DFT results

We ran SevenNet-0 (machine-learned potential) on Hf5Ga3 (space group P63/mcm) and found that its cell volume V is 317.5 Å³, its number of atoms in the cell is 16 and its volume per atom is 19.84 Å³. We ran MACE-MPA-0 (machine-learned potential) on TaW3Ni2 (space group Fmm2) and found that its cell volume V (Z = 4) is 346.9 Å³.